Task: estimate the r2SCAN, with independent particles result for B2 ScMg (Pm-3m).
Answer: optical constant k of the film at 248 nm 1.94 and film n at 248 nm 2.19

Q: What does SG4 give for rocksalt yttrium nitride (Fm-3m) (under +3.6% shear between [001] and [110]) (remark: without LO-TO splitting)?
A: The highest phonon wavenumber at q = 0 (without LO–TO splitting) is 203 cm⁻¹.

Task: estimate the DFT (r2SCAN) result for a (100)-oriented surface of Ti5As2S (Pbam) (film thickness 10.2 Å).
Answer: average DOS within approximately ±0.2 eV of the Fermi level 0.875 states/eV per atom

Q: What does DFT (r2SCAN) give for Sc2CuSb4 (P-4m2)?
A: The free-carrier plasma energy without interband screening is 5.15 eV, the smallest principal Drude plasma energy ħω_p is 2.60 eV, the energy of the lowest plasmon mode is 15.38 eV, the solar absorptance αs (opaque) is 40 %, the VLT (10 nm film) is 22 % and the spectral width of the hyperbolic regime is 0.11 eV.

Q: What does DFT (r2SCAN) give for WNi9Ga2 (P4/mmm)?
A: The ΔEf is -0.22 eV atom⁻¹.

Task: estimate the DFT (r2SCAN) result for ZrRuAl5 (P4/mmm).
Answer: Drude plasma frequency 5.18 eV, √⟨v_F²⟩ 7.05 ×10⁵ m/s, ρλ 13.7 ×10⁻¹⁶ Ω m², plasma frequency along the direction where it is lowest 4.99 eV, maximum plasma energy ħω_p 5.26 eV and resistivity–mean free path product along the best axis 12.8 ×10⁻¹⁶ Ω m²

Task: estimate the evGW0@r2SCAN result for HfSi3C4 (Amm2) (Imm2-ordered, unlike-pair fraction 42%).
Answer: median photon energy hν for optical transitions 6.293 eV

Task: estimate the r2SCAN with HSE06 band edges result for S vacancy in Rb2Cu2TiS4 (P42/mcm) (in the growth that favours it most) (remark: further charges may be stable).
Answer: ΔHf (EF = E_VBM + Eg/2) 2.45 eV

Q: What does r2SCAN+U give for MnFeTi2O6 (P1)?
A: The valence-band separation Ev1 − Ev2 within the VBM spin channel is 0.39 eV.

Q: What does Boltzmann equation in r2SCAN+U give for CuPd3O4 (Pmna) (temperature: 300) (remark: without scattering by spins)?
A: The isotropically averaged lattice contribution to the thermal conductivity at 300 K (DFT+U, r2SCAN functional) is 56.5 W/m-K, the lowest directional κL at 300 K (r2SCAN+U, phonon BTE) is 51.18 W/m-K and the ratio of maximum to minimum directional lattice thermal conductivity at 300 K from the Boltzmann transport equation with r2SCAN+U is 1.16.

Task: estimate the DFT (r2SCAN) result for ordered In0.875Al0.125Sb (F-43m).
Answer: orientationally averaged static dielectric constant ε(0) 16.3, mean polar phonon frequency 23 meV and mean energy of the phonon modes ⟨Eph⟩ 16 meV

Task: estimate the DFT (PBEsol) result for Rb2ZnGeSe4 (I-42m) (biaxial ε∥ = -2%, (100) plane).
Answer: lowest optical phonon frequency at Γ (imaginary shown as negative) 49.58 cm⁻¹, average ε∞ 5.857 and directionally averaged long-wavelength refractive index 2.420

Q: What does r2SCAN with HSE06 band edges give for a nitrogen interstitial in beta-silicon nitride?
A: The E_ZPL (hole capture, initial charge -3) is 3.36 eV and the emission linewidth at 300 K for hole capture by the -3 charge state is 0.69 eV.

Task: estimate the DFT (LDA) result for Sr2MgSb2 (Cmc21) (remark: doubtful: it includes the strain energy of another functional's geometry).
Answer: ΔEf -0.96 eV atom⁻¹

Task: estimate the hybrid DFT (HSE06) result for Cu4Al3 (C2/m).
Answer: average DOS within approximately ±0.2 eV of the Fermi level 0.207 states/eV per atom

Q: What does SevenNet-l3i5 (machine-learned potential) give for CaLiLuIn (F-43m)?
A: The ΔEf is -0.26 eV atom⁻¹.

Task: estimate the DFT (r2SCAN) result for Fe3SnGe2 (P6/mmm).
Answer: free-carrier plasma energy without interband screening 2.35 eV, smallest principal Drude plasma energy ħω_p 1.96 eV, energy of the lowest plasmon mode 17.50 eV, solar absorptance αs (opaque) 45 %, VLT (10 nm film) 26 % and spectral width of the hyperbolic regime 0.00 eV

Q: What does WC give for Sn3Bi6SbAs2 (C2/m)?
A: The average DOS within approximately ±0.4 eV of the Fermi level is 0.545 states/eV per atom.

Q: What does DFT (r2SCAN) give for Y3AlGe3 (Cmcm)?
A: The real part of the dielectric constant at a wavelength of 633 nm is 3.5 and the ε″(633 nm) is 19.

Q: What does DFT (r2SCAN) give for the 121Sb Mössbauer spectrum of Hf3Zr3GeSb2 (P-62m)?
A: The Sb isomer shift relative to InSb is 2.43 mm/s, the quadrupolar coupling constant at the Sb nucleus is -1.80 mm/s, the electric field gradient Vzz at Sb is 4.11 ×10²¹ V/m² and the Sb-site field-gradient asymmetry parameter is 0.00.

Task: estimate the r2SCAN+U result for K2TlPuF6 (P21/c).
Answer: abs(m_spin) on Pu (SOC) 4.22 μB and net μ_spin (SOC) 4.86 μB per formula unit

Task: estimate the PET-OMat-S (machine-learned potential) result for MgZrIrGa (F-43m).
Answer: lowest optical phonon frequency at Γ (imaginary shown as negative) 131.4 cm⁻¹, κl,avg (300 K) 4.792 W/m-K and κl,avg (300 K, no isotope scattering) 4.843 W/m-K

Task: estimate the r2SCAN+rVV10 result for glassy Al23.3Sr8.8Hf8O59.8 (remark: a learned potential made the glass).
Answer: Cahill minimum lattice thermal conductivity at 300 K 1.0 W/m-K, Cahill minimum lattice thermal conductivity κ_min at high temperature 1.1 W/m-K, longitudinal sound velocity 5.46 km s⁻¹ and transverse sound velocity 2.93 km s⁻¹

Q: What does r2SCAN+D4 give for zincblende gallium phosphide (F-43m)?
A: The static k value is 11.3.
Experiment gives it a static permittivity of 11.1 (cubic).

Task: estimate the DFT (r2SCAN) result for Cu2C3S3 (P-1).
Answer: elastic tensor component C45 -18.9 GPa, elastic tensor component C46 -4.2 GPa and elastic tensor component C56 7.4 GPa

Q: What does DFT (r2SCAN) give for YSc8 (I4/mmm)?
A: The average Y Bader charge is 0.52 e.

Q: What does r2SCAN+U give for CuTeF6 (P-1)?
A: The electric field gradient Vzz at Cu is 29.4 ×10²¹ V/m², the Cu-site field-gradient asymmetry parameter is 0.05, the magnitude of the Cu quadrupole coupling constant is 157 MHz, the highest Cu NQR frequency is 78.4 MHz, the electric field gradient Vzz at Te is 9.29 ×10²¹ V/m² and the Te-site field-gradient asymmetry parameter is 0.15.

Q: What does r2SCAN+rVV10 give for BiSn5Te4 (I4/mmm)?
A: The ε2^inter(3 eV) is 11 and the ε2^inter(5 eV) is 1.9.

Task: estimate the DFT (r2SCAN) result for CaLaMg (I4mm).
Answer: electric field gradient Vzz at Ca -0.39 ×10²¹ V/m², Ca-site field-gradient asymmetry parameter 0.00, magnitude of the Ca quadrupole coupling constant 0.388 MHz, highest Ca NQR frequency 0.083 MHz, electric field gradient Vzz at La -6.57 ×10²¹ V/m² and La-site field-gradient asymmetry parameter 0.00

Task: estimate the r2SCAN+rVV10 result for K2U2TiTe6 (C2/m).
Answer: PDOS(EF) of uranium 6d orbitals per eV per atom of U 0.11, PDOS(EF) of uranium 5f orbitals per eV per atom of U 0.83, PDOS(EF) of titanium 3d orbitals per eV per atom of Ti 0.92, PDOS(EF) of tellurium 5s orbitals per eV per atom of Te 0.002 and PDOS(EF) of tellurium 5p orbitals per eV per atom of Te 0.11

Q: What does HSE06 + SOC give for holes in cation-ordered wurtzite Zn3WN4?
A: The Seebeck coefficient at 300 K and a carrier concentration of 1e+18 cm⁻³ is 523 μV/K, the Seebeck coefficient at 300 K and a carrier concentration of 1e+19 cm⁻³ is 327 μV/K, the Seebeck coefficient at 300 K and a carrier concentration of 1e+20 cm⁻³ is 149 μV/K and the Seebeck coefficient at 300 K and a carrier concentration of 1e+21 cm⁻³ is 73 μV/K.

Task: estimate the r2SCAN+rVV10 result for TeO2(100) with a Ta(110) overlayer (remark: the interface didn't stay intact; this method failed its lab check).
Answer: W_sep 5.16 J/m2, Wad (capped at 2γ_metal) 5.16 J/m2 and contact angle 37 deg